formula, symmetry, method, result
ReF6, I4/m, r²SCAN, unit-cell volume (Z = 2) 242.6 Å³
Ac2O(CN2)2, "C2/c, No. 15", PBE, volume of the conventional unit cell 556.6 Å³; number of formula units Z 4; volume per atom 15.46 Å³
GeSi2N4, R3m, SevenNet-0 (machine-learned potential), "unit cell volume (hexagonal axes, Z = 6) 379.9 Å³"
Nb4MoSi3C8, "P3m1, No. 156", r²SCAN, unit cell volume (Z = 1) 201.5 Å³
W2SiGe3, "Amm2, No. 38", PBEsol, unit cell volume 177.9 Å³; number of formula units Z 2
Na2AgNbSe4, "I-42m, No. 121", r²SCAN, unit cell volume (Z = 2) 390.6 Å³
AgC2N3, "Pnma, No. 62", r2SCAN+rVV10, volume of the conventional unit cell (24 atoms) 329.3 Å³
ReO3-type AlF3, -, PBE, unit cell volume 48.21 Å³; number of atoms in the cell 4
AgSbSe, "Pnma, No. 62", HSE06, volume of the unit cell (12 atoms) 356.9 Å³
TiRuNiAl, F-43m, r2SCAN+rVV10, cell volume V (16 atoms) 210.8 Å³
CoMnSe3, "C2/m, No. 12", r2SCAN+rVV10, unit-cell volume 369.8 Å³; number of formula units Z 4
TaPd2Ni, I4/mmm, BEEF-vdW, unit cell volume (8 atoms) 118.0 Å³; volume per atom 14.75 Å³
SrAlSnH, "P3m1, No. 156", PET-OMat-S (machine-learned potential), unit cell volume 90.36 Å³; number of formula units Z 1; volume per atom 22.59 Å³
FePd, "P6_3/mmc, No. 194", PBEsol, cell volume (Z = 2) 53.29 Å³; volume per atom 13.32 Å³
Pb2NCl, "R-3m, No. 166", LDA, "unit cell volume (hexagonal axes, 12 atoms) 250.6 Å³; volume per atom 20.88 Å³"
Ni4GeSi3, Pm, PBEsol, volume of the unit cell 97.31 Å³; number of formula units Z 1
γ-CuCl, -, r²SCAN, cell volume 153.3 Å³; number of formula units Z 4
Ba3Mg3In2Ge, "P-62m, No. 189", HSE06, cell volume V (Z = 1) 296.1 Å³
TlCdCrBr6, "P312, No. 149", PBEsol, cell volume V (9 atoms) 284.2 Å³
Ca2PtNiO6, "R-3, No. 148", MACE-MPA-0 (machine-learned potential), cell volume V (hexagonal axes) 355.6 Å³; number of atoms in the cell 30
La3Ni7Al2, "R-3m, No. 166", r²SCAN, "volume of the unit cell (hexagonal axes, Z = 3) 575.3 Å³; volume per atom 15.98 Å³"
MnAu5Al, "P4/mmm, No. 123", r²SCAN, unit cell volume (Z = 1) 123.5 Å³; volume per atom 17.64 Å³
ErAuSn, "P6_3mc, No. 186", SevenNet-0 (machine-learned potential), conventional cell volume (Z = 2) 143.0 Å³
Ni2Mn3O8, "C2/m, No. 12", r2SCAN+U+rVV10, conventional cell volume 255.8 Å³; number of formula units Z 2